{"formula": "Ag2GeS3", "sg": "Cmc21, No. 36", "xc": "r2SCAN", "mean α_L (100 K) [ppm/K]": 2.4, "mean α_L (200 K) [ppm/K]": 5.8, "mean α_L (300 K) [ppm/K]": 6.9, "mean α_L (400 K) [ppm/K]": 7.4, "mean α_L (500 K) [ppm/K]": 7.6, "mean α_L (700 K) [ppm/K]": 7.8}
{"formula": "monoclinic LuNiO3", "xc": "r2SCAN+U", "mean α_L (1000 K) [ppm/K]": 10.5, "mean α_L (1300 K) [ppm/K]": 10.6}
{"formula": "hexagonal GaTe", "xc": "r2SCAN+rVV10", "mean α_L (1000 K) [ppm/K]": 10.9}
{"formula": "antiperovskite Mn4N", "sg": "Pm-3m", "xc": "r2SCAN", "mean α_L (100 K) [ppm/K]": 3.5, "mean α_L (200 K) [ppm/K]": 6.2, "mean α_L (300 K) [ppm/K]": 7.5, "mean α_L (400 K) [ppm/K]": 8.2, "mean α_L (500 K) [ppm/K]": 8.6, "mean α_L (700 K) [ppm/K]": 9.0}
{"formula": "Al5C3N", "sg": "P63mc, No. 186", "xc": "r2SCAN", "mean α_L (1300 K) [ppm/K]": 7.9}